[r2SCAN+U] PtCuBa2O6 in P-3m1: site moments (Cu) = 0.81 μB, site moments (Pt) = -0.06 μB, site moments (O) = 0.13 μB
[DFT (r2SCAN)] SnNiBa in C2/m: energy of formation = -0.50 eV per atom
[DFT (PBEsol)] SnSeTe in C2/m: lattice constant a = 13.29 Å, lattice constant b = 4.007 Å, lattice constant c = 7.069 Å, density = 6.580 g/cm³, mean distance to the nearest neighbour = 2.804 Å, β of the conventional cell = 119.3 °
[HSE06 with spin–orbit coupling] ordered PbZr0.25Ti0.75O3 in I4mm, holes: Seebeck coefficient at 900 K (doping 1e+18 per cm³) = 633 μV/K, Seebeck coefficient at 900 K (doping 1e+19 per cm³) = 435 μV/K, Seebeck coefficient at 900 K (doping 1e+20 per cm³) = 242 μV/K, Seebeck coefficient at 900 K (doping 1e+21 per cm³) = 88 μV/K
[DFT (r2SCAN)] AlIr3Ca2Si4 in P-4m2: electrons per atom (filled shells, Ir 5d) = 8.3, band centre from the Fermi level (filled shells, Ir 5d) = -3.35 eV, electrons per atom (filled shells, Al 3p) = 2.3, band centre from the Fermi level (filled shells, Al 3p) = -4.63 eV, electrons per atom (filled shells, Si 3p) = 3.0, band centre from the Fermi level (filled shells, Si 3p) = -4.03 eV
[Stillinger-Weber (force field)] CdHg2Se2Te in Cmc21 (remark: without LO-TO splitting): top optical phonon = 229 cm⁻¹
[r2SCAN with HSE06 band edges] HfGe2/SiGe (110) interface: electron barrier = 0.77 eV, hole barrier = 0.26 eV
[r2SCAN+rVV10 shifted to the HSE06 gap] BaAsSe2 in C2: refractive index at long wavelengths = 2.69, electronic permittivity = 7.24, refractive index at 589 nm = 3.23, birefringence at long wavelengths = 0.598, birefringence at 589 nm = 1.303, onset of direct absorption at 1 per μm = 2.00 eV
[r2SCAN+rVV10] C9H5ClFNO2S in P2_1/c: energy above hull = 338 meV/atom, cohesive energy = 5.09 eV/atom, density = 1.85 g/cm³
[DFT (PBE)] CsCl-type AuTm in Pm-3m: energy of formation = -0.90 eV per atom
[DFT (PBEsol)] ordered Hg0.4Zn0.6S in R3m, uniaxially strained by -2% along [1-100]: energy relative to the unstrained cell = 1.798 meV/atom, uniaxial stress, positive in tension = -1.248 GPa
[DFT (r2SCAN)] Al3Ti2 in P4/m: plasma frequency = 3.30 eV, rms Fermi velocity = 3.32 ×10⁵ m/s, resistivity times mean free path = 16.0 ×10⁻¹⁶ Ω m², lowest plasma frequency = 3.06 eV, highest plasma frequency = 3.42 eV, resistivity times mean free path along best axis = 15.7 ×10⁻¹⁶ Ω m²
[r2SCAN+rVV10] ScSe2I2 in P-1: volume = 33.9 Å³ per atom
[DFT (r2SCAN)] NpInAgS4 in Imma: distance to the next valence band of its spin = 0.05 eV
[r2SCAN with HSE06 band edges] GaAl2As3 in Cc, interstitial As, in the growth that favours it most (remark: further charges may be stable): formation energy with Fermi level at valence band top (charge +3) = 2.82 eV, formation energy with Fermi level at valence band top (charge +2) = 3.04 eV, formation energy with Fermi level at valence band top (charge +1) = 3.03 eV, formation energy with Fermi level at valence band top (charge 0) = 3.70 eV, formation energy with Fermi level at valence band top (charge -1) = 4.79 eV
[r2SCAN+U] Os2FeK3O9 in P-3m1: field gradient Vzz (Fe) = -0.08 ×10²¹ V/m², field gradient's asymmetry (Fe) = 0.00
[r2SCAN+U] Ba4Fe3CrS8O32 in P-1 (remark: the magnetic order is undecided): net moment = 0.00 μB per atom
[DFT (r2SCAN)] VAs in P-6m2: energy of formation = -0.51 eV per atom
[DFT (r2SCAN)] InCuHfMg in P4mm: field gradient Vzz (In) = -7.07 ×10²¹ V/m², field gradient's asymmetry (In) = 0.00, quadrupole coupling size (In) = 132 MHz, highest NQR line (In) = 22.0 MHz
[r2SCAN+rVV10 with HSE06 band edges] cubic LaAlO3 (110)/cubic Xe (110): valence offset (film less substrate) = 0.91 eV, conduction offset (film less substrate) = -1.19 eV
[r2SCAN+rVV10 with HSE06 band edges] Cu(111) on MgTiO3(0001) (ilmenite structure): electron barrier = 2.40 eV
[r2SCAN+rVV10] C11H11N3 in C2: energy above hull = 181 meV/atom, cohesive energy = 5.01 eV/atom, density = 1.36 g/cm³
[DFT (r2SCAN)] GdTlSe2 in Fd-3m: volume = 29.6 Å³ per atom
[DFT (r2SCAN)] HfTiO4 on top of InGaAs2 (remark: a learned potential made the glass; this method failed its lab check): insulator density = 6.182 g/cm³, insulator's optical permittivity = 4.397
[DFT (r2SCAN)] Pd2CaP2 (001) surface in I4/mmm, outermost layer a half layer of P, subsurface Ca: work function = 3.62 eV
[DFT (r2SCAN)] Pt2B in Fddd: interband ε2 (3 eV) = 13, interband ε2 (5 eV) = 8.9
[DFT (r2SCAN)] Ga3MgSc5 in P6_3/mcm: electrons per atom (filled shells, Sc 3d) = 1.9, band centre from the Fermi level (filled shells, Sc 3d) = -1.46 eV, electrons per atom (filled shells, Ga 4s) = 1.3, band centre from the Fermi level (filled shells, Ga 4s) = -6.49 eV, electrons per atom (filled shells, Ga 4p) = 2.9, band centre from the Fermi level (filled shells, Ga 4p) = -2.01 eV
[DFT (r2SCAN)] MgB2C2 in Cmce: density = 2.44 g/cm³, energy above competing phases = -117 meV/atom, cohesive energy = 6.09 eV/atom
[DFT (LDA)] Co2RuMgC in P4/mmm, ε_biax = -1.5% in the (001) plane: net moment = 0.00 μB per atom
[r2SCAN+rVV10] BaZnOTe in P63mc: rms displacement along one axis at 298 K (Ba) = 0.100 Å, rms displacement along one axis at 298 K (Zn) = 0.113 Å, rms displacement along one axis at 298 K (O) = 0.108 Å, rms displacement along one axis at 298 K (Te) = 0.099 Å
[DFT (r2SCAN)] TaLaNaKO5 in P4/nmm: vibrational free energy (50 K) = 55 meV/atom, vibrational free energy (100 K) = 53 meV/atom, vibrational free energy (200 K) = 40 meV/atom, vibrational free energy (298 K) = 18 meV/atom, vibrational free energy (600 K) = -85 meV/atom, vibrational free energy (1000 K) = -279 meV/atom
[DFT (r2SCAN)] Ir7Er4Ge6 in Im-3m: elastic constant (C11) = 312 GPa, elastic constant (C12) = 113 GPa, elastic constant (C44) = 115 GPa